Q: What does r2SCAN+rVV10 with HSE06 band edges give for the Ga_Ge defect in orthorhombic GeO in Pca21, orthorhombic (remark: further charges may be stable)?
A: The unpaired electron number in the q = 0 state is 1 and the unpaired electron number in the q = -1 state is 0.00.

Q: What does r2SCAN meta-GGA give for tetragonal Hf2Pd12ScTi in I4/mmm, tetragonal?
A: The formation energy is -0.86 eV per atom.